DFT results

compound  space group  system  functional  remark  result
Mo5Ta2Ti  I4/mmm, No. 139  uniaxially strained by -1.6% along [110]  EAM (force field)  -  energy relative to the unstrained cell 3.369 meV/atom; uniaxial stress, positive in tension -4.101 GPa
CoCr2  Fd-3m, No. 227  (111) biaxial strain, ε = -1%  mBEEF  -  energy relative to the unstrained cell 3.000 meV/atom; mean in-plane stress, positive in tension -4.315 GPa
AlGa2Ni2  P-3m1, No. 164  (0001) biaxial strain, ε = +1%  r2SCAN meta-GGA  doubtful  energy relative to the unstrained cell 2.717 meV/atom
Cd2BaP2  P-3m1, No. 164  (11-20) biaxial strain, ε = +3%  DFT (PBEsol)  -  energy relative to the unstrained cell 15.47 meV/atom; mean in-plane stress, positive in tension 3.283 GPa
Zn5STe4  R3m, No. 160  +1.12% shear deformation between [11-20] and [0001]  Stillinger-Weber (force field)  -  energy relative to the unstrained cell 0.242 meV/atom; shear stress 0.260 GPa
AgLaSi  I4_1md, No. 109  (001) biaxial strain, ε = -1.2%  PET-MAD-S 1.6 (machine-learned potential)  -  energy relative to the unstrained cell 2.848 meV/atom; mean in-plane stress, positive in tension -1.611 GPa
Ni2PtCo3  P2/m, No. 10  +2.25% uniaxial deformation along [010], cell otherwise fixed  EAM (force field)  -  energy relative to the unstrained cell 4.899 meV/atom; uniaxial stress, positive in tension 5.860 GPa
WK4O5  I4, No. 79  +2% biaxial strain in (110), no Poisson relaxation  r2SCAN meta-GGA  -  energy relative to the unstrained cell 3.266 meV/atom; mean in-plane stress, positive in tension 1.413 GPa
Pb2In2KCs  P4mm, No. 99  +1.12% shear deformation between [100] and [001]  MACE-MPA-0 (machine-learned potential)  -  energy relative to the unstrained cell 0.096 meV/atom; shear stress 0.073 GPa
hexagonal gallium monotelluride  -  uniaxially strained by -2.4% along [1-100]  r²SCAN+D3(BJ)  -  energy relative to the unstrained cell 4.204 meV/atom; uniaxial stress, positive in tension -1.853 GPa
Ga2Al3Sb2As3  Cm, No. 8  (001) biaxial strain, ε = -0.5%  DFT (PBEsol)  -  energy relative to the unstrained cell 0.452 meV/atom; mean in-plane stress, positive in tension -0.581 GPa
Fe2CuInS4  I-42m, No. 121  +1.5% biaxial strain in (001), no Poisson relaxation  SevenNet-0 (machine-learned potential)  -  energy relative to the unstrained cell 2.983 meV/atom; mean in-plane stress, positive in tension 1.536 GPa
Na3H2At  I4/mmm  +1% biaxial strain in the (001) plane  PET-MAD-S 1.6+D3(BJ) (machine-learned potential)  -  energy relative to the unstrained cell 0.610 meV/atom; mean in-plane stress, positive in tension 0.472 GPa
wolframite-type gallium orthotantalate  -  +2% biaxial strain in (010), no Poisson relaxation  r2SCAN meta-GGA  doubtful: two programs disagree under PBEsol  energy relative to the unstrained cell 13.44 meV/atom
BaGe7P12  R-3, No. 148  (0001) biaxial strain, ε = -2%  r2SCAN meta-GGA  -  energy relative to the unstrained cell 7.662 meV/atom; mean in-plane stress, positive in tension -2.832 GPa
calcium monosulfide (CaS)  P6_3/mmc, No. 194  uniaxially strained by -0.5% along [11-20]  DFT (PBEsol)  -  energy relative to the unstrained cell 0.163 meV/atom; uniaxial stress, positive in tension -0.454 GPa
VTi3O8  C222, No. 21  -2.25% biaxial strain in (100), no Poisson relaxation  PET-OMat-S (machine-learned potential)  -  energy relative to the unstrained cell 13.96 meV/atom; mean in-plane stress, positive in tension -8.915 GPa
SnCdCuAgSeS3  P1, No. 1  (010) biaxial strain, ε = -3%  PET-MAD-S 1.6 (machine-learned potential)  -  energy relative to the unstrained cell 8.894 meV/atom; mean in-plane stress, positive in tension -1.960 GPa
Zn4CdSe2Te3  R3m, No. 160  uniaxially strained by -2% along [1-100]  r2SCAN meta-GGA  -  energy relative to the unstrained cell 2.130 meV/atom; uniaxial stress, positive in tension -1.240 GPa
Al4FeMn3  P4/mmm, No. 123  -4.5% uniaxial deformation along [001], cell otherwise fixed  DFT (PBEsol)  -  energy relative to the unstrained cell 17.39 meV/atom; uniaxial stress, positive in tension -10.13 GPa
monoclinic tungstic oxide  P2_1/c, No. 14  (010) biaxial strain, ε = +1.5%  DFT (PBEsol)  -  energy relative to the unstrained cell 3.167 meV/atom; mean in-plane stress, positive in tension 2.422 GPa
GaB4As3PSb  P1, No. 1  uniaxially strained by -2.4% along [100]  SG4  -  energy relative to the unstrained cell 5.091 meV/atom; uniaxial stress, positive in tension -4.324 GPa
Al2In2P3As  R3m, No. 160  (0001) biaxial strain, ε = -1.5%  DFT (PBEsol)  -  energy relative to the unstrained cell 5.089 meV/atom; mean in-plane stress, positive in tension -2.361 GPa
B6Sb5P  P31m, No. 157  +4.5% shear deformation between [11-20] and [0001]  PET-OMAD-S (machine-learned potential)  -  energy relative to the unstrained cell 7.037 meV/atom; shear stress 3.140 GPa